Computed values

When intermetallic BaYAl (Cmcm, #63) is calculated with r2SCAN+rVV10, the plasma energy ħω_p is 1.62 eV, the root-mean-square Fermi velocity is 2.41 ×10⁵ m/s, the ρλ is 52.8 ×10⁻¹⁶ Ω m², the lowest free-carrier plasma energy is 1.01 eV, the largest principal plasma frequency is 1.95 eV and the resistivity–mean free path product along the best axis is 38.4 ×10⁻¹⁶ Ω m².
When intermetallic HfZr3Ni2 (P4mm, #99) is calculated with r2SCAN, the plasma energy ħω_p is 3.65 eV, the root-mean-square Fermi velocity is 3.57 ×10⁵ m/s, the ρλ is 14.8 ×10⁻¹⁶ Ω m², the lowest free-carrier plasma energy is 3.60 eV, the largest principal plasma frequency is 3.74 eV and the resistivity–mean free path product along the best axis is 14.2 ×10⁻¹⁶ Ω m².
We ran r2SCAN on intermetallic Co5PdPt2 (I4/mmm, #139) and found that its plasma energy ħω_p is 6.16 eV, its root-mean-square Fermi velocity is 4.34 ×10⁵ m/s, its ρλ is 7.94 ×10⁻¹⁶ Ω m², its lowest free-carrier plasma energy is 6.04 eV, its largest principal plasma frequency is 6.39 eV and its resistivity–mean free path product along the best axis is 7.79 ×10⁻¹⁶ Ω m².
When MgNi4B (P6/mmm) is calculated with r2SCAN, the plasma energy ħω_p is 3.88 eV, the root-mean-square Fermi velocity is 3.37 ×10⁵ m/s, the ρλ is 12.0 ×10⁻¹⁶ Ω m², the lowest free-carrier plasma energy is 3.54 eV, the largest principal plasma frequency is 4.04 eV and the resistivity–mean free path product along the best axis is 10.7 ×10⁻¹⁶ Ω m².
When Zr3CSb (Cmcm, #63) is calculated with r2SCAN, the plasma energy ħω_p is 3.10 eV, the root-mean-square Fermi velocity is 3.94 ×10⁵ m/s, the ρλ is 21.7 ×10⁻¹⁶ Ω m², the lowest free-carrier plasma energy is 2.23 eV, the largest principal plasma frequency is 4.03 eV and the resistivity–mean free path product along the best axis is 13.4 ×10⁻¹⁶ Ω m².
When europium tin arsenide (Eu5Sn2As6) (Pbam, #55) is calculated with r2SCAN+rVV10, the plasma energy ħω_p is 0.95 eV, the root-mean-square Fermi velocity is 2.24 ×10⁵ m/s, the ρλ is 147 ×10⁻¹⁶ Ω m², the lowest free-carrier plasma energy is 0.62 eV, the largest principal plasma frequency is 1.39 eV and the resistivity–mean free path product along the best axis is 87.6 ×10⁻¹⁶ Ω m².
We ran r2SCAN on intermetallic CaPdGa4 (Cmcm, #63) and found that its plasma energy ħω_p is 5.32 eV, its root-mean-square Fermi velocity is 7.99 ×10⁵ m/s, its ρλ is 14.7 ×10⁻¹⁶ Ω m², its lowest free-carrier plasma energy is 4.50 eV, its largest principal plasma frequency is 6.20 eV and its resistivity–mean free path product along the best axis is 11.2 ×10⁻¹⁶ Ω m².
When intermetallic HfCoRhCu (Pmmm, #47) is calculated with r2SCAN, the plasma energy ħω_p is 3.79 eV, the root-mean-square Fermi velocity is 4.46 ×10⁵ m/s, the ρλ is 16.7 ×10⁻¹⁶ Ω m², the lowest free-carrier plasma energy is 2.88 eV, the largest principal plasma frequency is 4.36 eV and the resistivity–mean free path product along the best axis is 12.3 ×10⁻¹⁶ Ω m².
When Ca3NiCu2 (Pnma) is calculated with r2SCAN, the plasma energy ħω_p is 2.28 eV, the root-mean-square Fermi velocity is 2.92 ×10⁵ m/s, the ρλ is 30.4 ×10⁻¹⁶ Ω m², the lowest free-carrier plasma energy is 2.11 eV, the largest principal plasma frequency is 2.58 eV and the resistivity–mean free path product along the best axis is 25.2 ×10⁻¹⁶ Ω m².
When SrIr2GeAs (I4mm, #107) is calculated with r2SCAN, the plasma energy ħω_p is 3.57 eV, the root-mean-square Fermi velocity is 5.30 ×10⁵ m/s, the ρλ is 21.3 ×10⁻¹⁶ Ω m², the lowest free-carrier plasma energy is 3.37 eV, the largest principal plasma frequency is 3.66 eV and the resistivity–mean free path product along the best axis is 20.8 ×10⁻¹⁶ Ω m².
We ran r2SCAN on Hf4PdZn3 (P4/mmm) and found that its plasma energy ħω_p is 2.93 eV, its root-mean-square Fermi velocity is 3.45 ×10⁵ m/s, its ρλ is 22.4 ×10⁻¹⁶ Ω m², its lowest free-carrier plasma energy is 2.04 eV, its largest principal plasma frequency is 3.28 eV and its resistivity–mean free path product along the best axis is 18.3 ×10⁻¹⁶ Ω m².
When Ti2Ta4C3S3 (C2/c, #15) is calculated with r2SCAN, the plasma energy ħω_p is 4.39 eV, the root-mean-square Fermi velocity is 5.72 ×10⁵ m/s, the ρλ is 15.2 ×10⁻¹⁶ Ω m², the lowest free-carrier plasma energy is 3.00 eV, the largest principal plasma frequency is 4.97 eV and the resistivity–mean free path product along the best axis is 12.1 ×10⁻¹⁶ Ω m².